| formula | symmetry | case | functional | remark | surface energy [J/m2] |
|---|---|---|---|---|---|
| PrAuIn | P-62m | (11-21) surface | DFT-r2SCAN | - | 0.99 |
| orthorhombic WTiP2 | Imm2, no. 44 | (101) face | DFT-r2SCAN | - | 2.24 |
| monoclinic CdCu2GeSeS3 | Cm, no. 8 | (221) face | DFT-r2SCAN | - | 0.51 |
| cubic Ga15TlAs16 | I-43m, no. 217 | (211) face | DFT-r2SCAN | - | 0.84 |
| monoclinic Ga2Se5 | C2, no. 5 | (10-1) face | DFT-r2SCAN | - | 0.05 |
| L21 InCu2Er | - | (211) face | DFT-PBEsol | - | 1.49 |
| Ca4OsN4 | P-1 | (221) surface | DFT-r2SCAN | - | 0.75 |
| orthorhombic Sc2SbSe | Pnma, no. 62 | (100) face, thickness t = 16.9 Å | DFT-PBEsol | - | 1.30 |
| Ba5Bi3O | I4/mcm | (100) surface, ending in 2 Ba over Bi | r2SCAN+rVV10 | - | 0.49 |
| monoclinic V2Nb2C3 | C2/m, no. 12 | (001) face, thickness t = 14.9 Å | DFT-HSE06 | doubtful: it includes the strain energy of another functional's geometry | 2.41 |
| cubic FeNi2O4 | Fd-3m, no. 227 | (310) face | DFT-r2SCAN | - | 1.45 |
| 2H delafossite CoAgO2 | - | (10-10) face, terminated by AgO2 over 2 Co | r2SCAN+U | - | 1.33 |
| tetragonal Al2RhRu2Nb | P4mm, no. 99 | (110) face, thickness t = 8.6 Å | DFT-PBEsol | - | 2.31 |
| CdGa5O8 | F-43m | (100) surface | DFT-r2SCAN | perhaps lowered by a distortion | 0.47 |
| tetragonal ZnCu2GeTe4 | I-42m, no. 121 | (211) face | r2SCAN+rVV10 | - | 0.54 |
| monoclinic CrVSi4 | P2, no. 3 | (22-1) face | DFT-r2SCAN | - | 2.00 |